Computed values

* tetragonal AgSbF4 (space group P4/mmm, No. 123): DFT (r2SCAN) unit cell volume (Z = 1) 86.95 Å³
* monoclinic Ti-Al compound TiAl (space group P2_1/m, No. 11): SevenNet-0 (machine-learned potential) unit cell volume (4 atoms) 64.68 Å³
* CsCl-type ScAg: PET-OMat-S (machine-learned potential) unit cell volume (Z = 1) 40.61 Å³
* cubic Cd-Al compound CdAl (space group Pm-3m, No. 221): DFT (PBEsol) unit cell volume (Z = 1) 39.64 Å³